DFT results

trigonal barium protactinium nickel phosphide BaPaNi2P2 (P-3m1); r²SCAN, from the Fermi surface; mean plasma frequency: 1.88 eV
MgCu2 (P6/mmm), on the lattice of LaCu2; PET-OMat-S (machine-learned potential); elastic constant C44: 8.54 GPa; Poisson's ratio (Hill average): 0.312; longitudinal speed of sound in a polycrystal: 2.703 km/s; transverse speed of sound in a polycrystal: 1.412 km/s; elastic Debye temperature: 171.3 K [measured: unstrained MgCu2 (C15, Fd-3m): Debye temperature = 332 K]